OsGe in P2_13 was studied in evGW0@PBEsol, where its computed band gap equals 0.68 eV. Within DFT-r2SCAN, iridarsenite (IrAs2) in P21/c is found to have a computed band gap of 0.89 eV. Measurements on it find an optical gap of 1.0 eV (arsenopyrite type, powder, 298 K, approximate value, diffuse reflectance).